Calculated properties

## rock-salt thallous chloride
r2SCAN and r2SCAN+rVV10 results
static dielectric constant: 16.2
measured: TlCl (cubic, Pm-3m): static permittivity 31.9 (at 2 MHz)

## C6H12MnN8O2 in C2/c
r2SCAN+rVV10 and HSE06 results
static dielectric constant: 4.4

## rhombohedral CsClF6 in R-3, +1.6% biaxial (0001) strain at constant perpendicular cell length
r²SCAN results
static dielectric constant: 8.9

## rhombohedral barium hexafluorotitanate in R-3m, +1.2% [11-20] uniaxial strain
PBEsol results
static dielectric constant: 13.3

## tetragonal BiAl2S4 in P4/nnc
r²SCAN results
static dielectric constant: 13.1

## triclinic CaPS4 in P-1
r2SCAN and r2SCAN+rVV10 results
static dielectric constant: 6.7

## monoclinic Li4H2O2BrCl in Pm
PBEsol results
static dielectric constant: 13.0

## rhombohedral NaRhS2 in R-3m
LDA results
remark: doubtful
static dielectric constant: 15.0

## Ba3SSe2 in P-3m1
PBEsol results
static dielectric constant: 14.1

## trigonal CsNaPH in P3m1
r²SCAN results
static dielectric constant: 9.3

## triclinic silver(II) hexafluoroantimonate in P-1
r2SCAN+rVV10 and HSE06 results
static dielectric constant: 4.8

## rhombohedral CdMgSSe in R3m, ε_biax = +1.5% in the (0001) plane
PBEsol results
remark: doubtful
static dielectric constant: 8.8

## K3TaSeTe3 in R3m
PBEsol results
remark: doubtful
static dielectric constant: 9.3

## orthorhombic Ba3Ti2O7 in Fmm2, -1.5% [010] uniaxial strain
PBEsol results
static dielectric constant: 41.8

## BiZrTaO6 in P-31c
r²SCAN results
static dielectric constant: 110.0

## Li3BrICl in Cc, +1.5% biaxial strain in the (100) plane, other dimensions held
PBEsol results
static dielectric constant: 5.2

## rhombohedral Al4SnS8 in R3m
HSEsol results
static dielectric constant: 11.0

## beta-Zn2P2O7 in C2/m
HSE06 results
static dielectric constant: 18.4
measured: Zn2P2O7 (α, C2/c): static permittivity 7.5 (ceramic, microwave frequency, sintered at 875 C)

## tetragonal AgGaSnSe4 in I-4
r2SCAN and r2SCAN+rVV10 results
static dielectric constant: 10.5

## orthorhombic Rb2PtSe2 in Immm, ε_biax = +3.6% in the (100) plane
r²SCAN results
static dielectric constant: 9.7

## NaYBi2O6 in R3, on the lattice of NaScBi2O6
r²SCAN results
static dielectric constant: 18.2

## CsCuC2 in P42/mmc
PBEsol results
static dielectric constant: 7.3

## trigonal Mg2In2Se5 in P-3m1
r2SCAN and r2SCAN+rVV10 results
static dielectric constant: 12.0

## monoclinic Sr2SnIrO6 in P21/c
r2SCAN and HSE06 results
static dielectric constant: 15.2

## double perovskite Cs2AgAuCl6 in I4/mmm, +0.8% [001] uniaxial strain
PBEsol results
remark: doubtful
static dielectric constant: 14.1

## orthorhombic BaMg2O3 in Immm
PBEsol results
static dielectric constant: 17.2

## orthorhombic K3F2Br in Immm, +4.5% [100] uniaxial strain, lateral dimensions fixed
SG4 results
static dielectric constant: 7.6

## orthorhombic BeZn4Se3Te2 in Imm2
r²SCAN results
static dielectric constant: 9.8

## rhombohedral CdAl4P4Se in R3m
r2SCANh results
static dielectric constant: 9.4

## BaAg2TiF8 in P2/m
r²SCAN results
static dielectric constant: 10.2

## monoclinic strontium aluminate in C2, ε_biax = +1.5% in the (010) plane
PBEsol results
static dielectric constant: 11.8

## trigonal KLiZnO2 in P3m1
PBEsol results
static dielectric constant: 9.6